Computed values

Co$_2$NiSn (P4/mmm) was studied in r²SCAN (remark: doubtful: it relaxed to a cell whose proportions differ from the given one's by over 8%), where its volume of the unit cell (Z = 1) equals 52.13 Å³. Mn$_4$O$_8$Pb (C2/m) was studied in r2SCAN+U, where its unit-cell volume equals 366.9 Å³, its number of atoms in the cell equals 26 and its volume per atom equals 14.11 Å³. Cd6SSe2Te3 (Pm) was studied in PBEsol, where its volume of the conventional unit cell (Z = 1) equals 364.1 Å³ and its volume per atom equals 30.34 Å³. ClCuO$_2$Sr$_2$ (R$\bar{3}$m) was studied in r2SCAN+U+rVV10, where its cell volume (hexagonal axes, Z = 3) equals 377.3 Å³. Within r2SCAN+rVV10, Pb2OI2 (Ibam) is found to have a volume of the conventional unit cell (20 atoms) of 634.0 Å³. Sn2ZrTiO6 (P4/mmm) was studied in WC, where its unit cell volume equals 131.1 Å³ and its number of formula units Z equals 1. KSe (P6$_3$/mmc) was studied in r²SCAN, where its cell volume equals 272.8 Å³ and its number of atoms in the cell equals 8. Within PBE, CGeSi$_2$ (P$\bar{4}$m2) is found to have a unit cell volume (Z = 1) of 61.56 Å³ and a volume per atom of 15.39 Å³.